{"formula": "PbTiO3", "sg": "C2/c", "case": "O vacancy, site 8f at 0.1 0.32 0.42, in the growth that favours it most", "xc": "r2SCAN with HSE06 band edges", "remark": "further charges may be stable", "defect formation energy at mid-gap [eV]": 0.42}
{"formula": "yttrium chromium sulfide (YCr2S4)", "sg": "Imma", "xc": "DFT (r2SCAN)", "splitting between the top valence band and the next same-spin band [eV]": 0.00}
{"formula": "C5H3ClCuNS", "sg": "P21/c", "xc": "r2SCAN+rVV10", "in-plane effective electron mass m*e,∥ [m_0]": 4.2, "electron DOS mass mde [m_0]": 7.9, "Nc at room temperature [per cm³]": 5.6e+20, "E_CB2 − E_CB1 [eV]": 0.00, "effective mass of a hole (m*h) [m_0]": 6.1, "mh* (∥ layers) [m_0]": 4.1}
{"formula": "Ti2Pt2GeSi", "sg": "R3m", "xc": "DFT (PBEsol)", "minimum optical phonon frequency ω_min at the Γ point (imaginary modes negative) [cm^-1]": 89.83, "lattice thermal conductivity (κxx + κyy + κzz)/3 at room temperature [W/(m K)]": 23.97, "in-plane (⊥ c) lattice thermal conductivity at room temperature [W/(m K)]": 24.16, "c-axis lattice thermal conductivity at room temperature [W/(m K)]": 23.58, "average lattice thermal conductivity of the isotopically pure crystal at room temperature [W/(m K)]": 24.53}
{"formula": "scandium platinum sulfide (Sc2PtS)", "sg": "Cmcm", "xc": "DFT (r2SCAN)", "Vzz at the S nucleus [×10²¹ V/m²]": 1.61, "EFG asymmetry (S)": 0.70, "modulus of the sulfur nuclear quadrupole coupling e²Qq/h [MHz]": 2.71, "highest S NQR frequency [MHz]": 1.46}
{"formula": "ordered Si0.5Sn0.5", "sg": "Imm2", "xc": "DFT (r2SCAN)", "atomic volume [Å³/atom]": 28.6}
{"formula": "CuPdF4", "sg": "P21/c", "xc": "DFT (r2SCAN)", "hole effective mass at 10° from the c* axis [m_0]": 6.5, "effective mass of holes in the b direction [m_0]": 9.7, "effective hole mass along a direction 10° from the a axis [m_0]": 15}
{"formula": "Ru4Pd4Ni", "sg": "I4/mmm", "xc": "DFT (PBEsol)", "density [g/cc]": 12.01, "average nearest-neighbor distance ⟨dNN⟩ [Å]": 2.599, "cell length a [Å]": 8.091, "cell parameter along the c axis [Å]": 3.754, "average distance from the Ru site to its 12 nearest neighbors [Å]": 2.663}
{"formula": "MgIn2GeO6", "sg": "R3", "xc": "DFT (r2SCAN)", "maximum polar LO phonon wavenumber [cm^-1]": 679}
{"formula": "SnPt2SeS2", "sg": "C2/m", "xc": "PET-OMat-S (machine-learned potential)", "incompressibility [GPa]": 57}
{"formula": "copper nickel oxide (CuNiO2)", "sg": "I4122", "case": "+3% biaxial strain in the (100) plane, other dimensions held", "xc": "MS-B86bl", "computed band gap [eV]": 0.00, "experiment": "CuNiO2 (phase not stated): band gap 2.4 eV (sol-gel film, grain size 115 nm)"}
{"formula": "Ba2Sr2P2O", "sg": "I4/mmm", "xc": "r2SCAN+rVV10", "single-axis rms displacement u_rms (Ba, 0 K) [Å]": 0.044, "single-axis rms displacement u_rms (Sr, 0 K) [Å]": 0.045, "single-axis rms displacement u_rms (P, 0 K) [Å]": 0.058, "single-axis rms displacement u_rms (O, 0 K) [Å]": 0.066}
{"formula": "rubidium tungsten oxide (Rb2WO4)", "sg": "C2/m", "case": "V_O, site 4i at 0.17 0 0.63, in the growth that favours it most", "xc": "r2SCAN with HSE06 band edges", "E_f(q = +2, EF = E_VBM) [eV]": -4.94, "E_f(q = +1, EF = E_VBM) [eV]": -1.23, "E_f(q = 0, EF = E_VBM) [eV]": 1.15, "E_f(q = -1, EF = E_VBM) [eV]": 7.42, "E_f(q = -2, EF = E_VBM) [eV]": 13.55, "E_f(q = -3, EF = E_VBM) [eV]": 20.08}
{"formula": "CoP2O7", "sg": "P21", "xc": "hybrid DFT (HSE06)", "electronic dielectric constant": 5.89, "n": 2.43, "birefringence": 0.603, "below-bandgap Fresnel reflectance": 0.173, "electronic contribution to the polarizability [Å³ per formula unit]": 19.6}
{"formula": "P4/mmm BaNb4O6(001) on P42/mnm MgF2(100)", "xc": "r2SCAN+rVV10", "remark": "this method failed a lab check: work of separation", "work per unit area to separate the interface into two free surfaces [J m-2]": 0.66}
{"formula": "CsNaGeSi5As6", "sg": "P21/m", "xc": "hybrid DFT (HSE06)", "computed band gap [eV]": 1.88}
{"formula": "ZnAl2S4", "sg": "I-42m", "xc": "DFT (r2SCAN)", "3d orbital population per Zn atom (occupied states)": 10, "occupied Zn 3d band centre relative to the VBM [eV]": -5.97, "3p orbital population per Al atom (occupied states)": 1.6, "3p orbital population per S atom (occupied states)": 4.9, "occupied S 3p band centre relative to the VBM [eV]": -2.30}
{"formula": "tetragonal KMnF3", "sg": "I4/mcm", "xc": "r2SCAN+SOC", "magnetocrystalline anisotropy energy per unit volume [MJ/m³]": 0.0016, "magnetic anisotropy ΔE [meV per magnetic atom]": 0.0007}
{"formula": "Rh-Cu compound RhCu2", "sg": "P-3m1", "case": "Co_Rh, 1 in 9", "xc": "vdW-DF", "remark": "doubtful: it includes the strain energy of another functional's geometry", "energy of substitution [eV]": 0.07}
{"formula": "wurtzite CdSe", "sg": "P63mc", "xc": "B3LYP", "frequency of the highest optical mode at Γ with LO–TO splitting [cm^-1]": 196, "experiment": "zone-centre LO phonon 218 cm⁻¹ (hexagonal, infrared lattice spectra)"}
{"formula": "YCu2B2C", "sg": "I4/mmm", "xc": "DFT (r2SCAN)", "ε2^inter(0.5 eV)": 15, "ε2^inter(0.75 eV)": 21, "ε2^inter(1 eV)": 21, "ε2^inter(1.25 eV)": 13, "ε2^inter(1.5 eV)": 9.9, "ε2^inter(2 eV)": 11}
{"formula": "Zr-Al compound ZrAl7", "sg": "Fm-3m", "xc": "DFT (r2SCAN)", "ε2^inter(0.5 eV)": 159, "ε2^inter(0.75 eV)": 88, "ε2^inter(1 eV)": 85, "ε2^inter(1.25 eV)": 40, "ε2^inter(1.5 eV)": 30, "ε2^inter(2 eV)": 18}
{"formula": "La3AsO3", "sg": "C2/m", "case": "at 300 K", "xc": "DFT (r2SCAN)", "lattice contribution to the thermal conductivity along a within one grain of size 100 nm [W/(m K)]": 1.5, "lattice thermal conductivity along the b axis within a single 100 nm grain [W/(m K)]": 3.4, "grain-interior phonon thermal conductivity parallel to c at 100 nm grain size [W/(m K)]": 1.4}
{"formula": "triclinic La2W2O9", "case": "XPS O 1s signal, reference: IrO2, in space group 136", "xc": "DFT (r2SCAN)", "binding energy EB (E_VBM = 0) [eV]": 528.07, "core-level shift (CLS) [eV]": -1.93, "initial-state core-level shift [eV]": -3.26, "final-state contribution to the core-level shift [eV]": 1.33}
{"formula": "Y-Pt-Zn-Al compound Y2Pt4Zn3Al", "sg": "P-4m2", "xc": "DFT (r2SCAN)", "ρλ product along the least favorable axis [×10⁻¹⁶ Ω m²]": 18.2}
{"formula": "Ba2Ag3AuBi4", "sg": "P-4m2", "xc": "r2SCAN+rVV10", "atomic volume [Å³/atom]": 28.7}
{"formula": "Mn-Ir compound Mn3Ir", "sg": "P4/mmm", "xc": "DFT (r2SCAN)", "site-resolved magnetic moment (Ir) [μ_B]": 0.56}
{"formula": "strontium zinc antimonide (SrZnSb2)", "sg": "Pnma", "case": "(4 1 0) surface, top layer ZnSb, then Sr", "xc": "r2SCAN+rVV10", "azimuthally averaged tensile surface stress [N/m]": 0.6}
{"formula": "SeBr3", "sg": "Cm", "case": "at 1 GPa", "xc": "r2SCAN+D3(BJ)", "atomic volume [Å³/atom]": 29.3}
{"formula": "hafnium tantalum carbide (Hf5TaC4)", "sg": "C2/m", "xc": "DFT-LDA", "net magnetic moment μ [Bohr magnetons per atom]": 0.00}
{"formula": "Li6Sn8SbBr24", "sg": "C2/c", "case": "(1 0 0) surface", "xc": "DFT (r2SCAN)", "E_surf [J m-2]": 0.05}
{"formula": "Ag2HgSnTe2S2", "sg": "Fmm2", "xc": "r2SCAN+rVV10", "computed Eg^SOC [eV]": 0.00}